First-principles data

Calculations on HfZrB4 (space group Immm, #71) with r2SCAN yield an average atomic basin volume of hafnium from Bader analysis of 11.7 Å³, an average atomic basin volume of zirconium from Bader analysis of 11.6 Å³ and an average atomic basin volume of boron from Bader analysis of 9.3 Å³. With r2SCAN, we obtain for AcGaHfO5 (space group C2/c, #15) an average atomic basin volume of gallium from Bader analysis of 9.0 Å³, an average atomic basin volume of actinium from Bader analysis of 21.8 Å³, an average atomic basin volume of hafnium from Bader analysis of 9.9 Å³ and an average atomic basin volume of oxygen from Bader analysis of 14.9 Å³. With r2SCAN, we obtain for Y6Pd2N (space group P21/c, #14) an average atomic basin volume of yttrium from Bader analysis of 19.7 Å³, an average atomic basin volume of palladium from Bader analysis of 39.3 Å³ and an average atomic basin volume of nitrogen from Bader analysis of 16.4 Å³. With r2SCAN, we obtain for MgZrRh2 (space group P4/mmm) an average atomic basin volume of magnesium from Bader analysis of 5.5 Å³, an average atomic basin volume of zirconium from Bader analysis of 12.7 Å³ and an average atomic basin volume of rhodium from Bader analysis of 23.6 Å³.